Computed values

Q: What does r²SCAN give for Cs2PbClI3Br2 (Fmm2) (remark: doubtful: the cell and its end members may not have kept one structure)?
A: The mixing energy relative to Cs2PbClBr5 and Cs2PbClI5 in the I4mm structure is 4.855 meV atom⁻¹.